{"compound": "Pa2ThO7", "space_group": "#166", "method": "r2SCAN meta-GGA", "n(Th 6d) per atom summed over filled states": 1.3, "occupied Th 6d band center relative to the valence band maximum [eV]": -3.36, "n(Th 5f) per atom summed over filled states": 0.6, "occupied Th 5f band center relative to the valence band maximum [eV]": -2.03, "n(Pa 6d) per atom summed over filled states": 1.5, "occupied Pa 6d band center relative to the valence band maximum [eV]": -3.10}
{"compound": "B4C", "space_group": "#9", "method": "r2SCAN meta-GGA", "modulus of elasticity in shear [GPa]": 210, "Young's modulus (Y) [GPa]": 491, "expt.": "B4C (R-3m): shear modulus = 197.3 GPa (ceramic, 298 K, ultrasonic); B4C (rhombohedral, R-3m): Young's modulus = 448 GPa"}